Calculated properties

r2SCAN gives ordered Ga0.25Al0.75As (No. 115) a volume of the unit cell (8 atoms) of 182.8 Å³. PBE gives HfTaNb2N4 (No. 10) a conventional cell volume of 88.09 Å³ and a number of atoms in the cell of 8.